## clausthalite (PbSe)
PET-MAD-S 1.6 (machine-learned potential) results
cell volume V (Z = 4): 236.7 Å³

## monoclinic Bi5Ge2O12 (space group C2/m)
DFT (r2SCAN) results
cell volume V (Z = 2): 528.6 Å³
volume per atom: 13.91 Å³

## rhombohedral RbYbSe2 (rubidium ytterbium selenide) (space group R-3m)
hybrid DFT (HSE06) results
remark: doubtful: two programs disagree under PBEsol
cell volume V (hexagonal axes): 355.2 Å³
number of atoms in the cell: 12

## rock salt ZrS (space group Fm-3m)
DFT (r2SCAN) results
cell volume V: 142.6 Å³
number of formula units Z: 4

## orthorhombic Ga2O3 (gallium oxide) (space group Pnma)
DFT (PBEsol) results
cell volume V (20 atoms): 236.1 Å³

## tetragonal LuHfN2 (lutetium hafnium nitride) (space group I41/amd)
DFT (r2SCAN) results
cell volume V (16 atoms): 196.2 Å³

## rhombohedral ordered Hg0.2Cd0.4Zn0.4 (space group R-3m)
r2SCAN+rVV10 results
cell volume V (hexagonal axes, 15 atoms): 282.8 Å³

## Ru3Al5 (space group Amm2)
BEEF-vdW results
cell volume V (Z = 2): 232.0 Å³

## Ag2HgSnSeS3 (space group Cm)
r2SCAN+rVV10 results
cell volume V: 400.0 Å³
number of formula units Z: 2

## trigonal MgCd3Zn2Se6 (magnesium cadmium zinc selenide) (space group P3m1)
DFT (r2SCAN) results
cell volume V: 316.2 Å³
number of atoms in the cell: 12
volume per atom: 26.35 Å³

## monoclinic CuInMoO5 (copper indium molybdenum oxide) (space group C2)
DFT (r2SCAN) results
cell volume V (16 atoms): 226.6 Å³

## Sn2STe (space group Pmn21)
rVV10 results
cell volume V: 241.3 Å³
number of atoms in the cell: 8

## tetragonal Ti4CrS4 (titanium chromium sulfide) (space group I4/m)
MACE-MPA-0 (machine-learned potential) results
cell volume V: 288.7 Å³
number of atoms in the cell: 18

## trigonal InGaAlAs3 (indium gallium aluminum arsenide) (space group P3m1)
DFT (PBEsol) results
cell volume V: 147.7 Å³
number of formula units Z: 1

## tetragonal Na-Tl-In compound Na2Tl5In (space group I4/mmm)
DFT (r2SCAN) results
cell volume V (16 atoms): 440.5 Å³

## orthorhombic TaNbPt2Si2 (tantalum niobium platinum silicide) (space group Pmn21)
DFT (PBEsol) results
cell volume V: 179.3 Å³
number of formula units Z: 2
volume per atom: 14.94 Å³

## L12 Pt3In (space group Pm-3m)
DFT (PBEsol) results
cell volume V: 63.65 Å³
number of formula units Z: 1
volume per atom: 15.91 Å³

## orthorhombic Ta3CN2 (space group Amm2)
DFT (PBEsol) results
cell volume V: 137.8 Å³
number of formula units Z: 2

## orthorhombic La-Co-In compound La3Co2In7 (space group Cmmm)
DFT (r2SCAN) results
cell volume V: 606.0 Å³
number of atoms in the cell: 24
volume per atom: 25.25 Å³

## tetragonal Rh-Cu-Al compound RhCu4Al5 (space group P4/m)
OFR2 results
cell volume V: 128.7 Å³
number of atoms in the cell: 10

## AlB2-type CaSi2
DFT (PBE) results
cell volume V (3 atoms): 61.36 Å³

## orthorhombic Na-Ba-Pd compound Na3Ba7Pd2 (space group Cmmm)
DFT (r2SCAN) results
cell volume V (24 atoms): 1236 Å³

## tetragonal BaSr3Te2Se2 (space group P4/nmm)
r2SCAN+rVV10 results
cell volume V: 563.2 Å³
number of formula units Z: 2
volume per atom: 35.20 Å³

## rhombohedral Zr2TaNb2N5 (zirconium tantalum niobium nitride) (space group R3m)
PET-MAD-S 1.6 (machine-learned potential) results
cell volume V (hexagonal axes): 341.4 Å³
number of formula units Z: 3

## orthorhombic La3InS6 (lanthanum indium sulfide) (space group Pnn2)
DFT (r2SCAN) results
cell volume V (Z = 4): 974.8 Å³

## Al2Ga2PAs3 (space group Pm)
DFT (PBEsol) results
cell volume V (8 atoms): 177.1 Å³

## tetragonal Cu-Zn-Sn compound Cu5Zn4Sn (space group P4/mmm)
PET-OMAD-S (machine-learned potential) results
cell volume V: 134.1 Å³
number of formula units Z: 1

## orthorhombic YThPt2Ge4 (yttrium thorium platinum germanide) (space group Immm)
DFT (r2SCAN) results
cell volume V: 628.8 Å³
number of formula units Z: 4

## LuHOSe (space group P21/m)
DFT (PBEsol) results
cell volume V (Z = 2): 123.8 Å³

## tetragonal Co-Ni compound Co5Ni4 (space group I4/mmm)
PET-OMat-S (machine-learned potential) results
cell volume V (Z = 2): 194.0 Å³
volume per atom: 10.78 Å³

## cubic Ba-Al compound BaAl2 (space group Fd-3m)
DFT (PBEsol) results
cell volume V (24 atoms): 591.1 Å³

## rhombohedral ordered InP0.2Sb0.8 (space group R3m)
BLYP results
cell volume V (hexagonal axes): 1116 Å³
number of atoms in the cell: 30
volume per atom: 37.19 Å³